ScPdH (space group P4/mmm, #123) by r²SCAN → conventional cell volume 38.34 Å³, number of atoms in the cell 3
SrCuH (space group R3̄m, #166) by r²SCAN → unit-cell volume (hexagonal axes) 348.7 Å³, number of formula units Z 6
C₄Br₆ (space group C2/m, #12) by r²SCAN+D3(BJ) → volume of the conventional unit cell 625.3 Å³, number of atoms in the cell 20
CrKr₂F₁₀ (space group R3̄m, #166) by r²SCAN+rVV10 → conventional cell volume (hexagonal axes, Z = 3) 666.9 Å³